Compound	Symmetry	Method	Conventional cell volume [Å³]	Number of formula units Z	Volume per atom [Å³]
InN₂Sc	P3m1, No. 156	PET-OMat-S (machine-learned potential)	121.8	2	15.23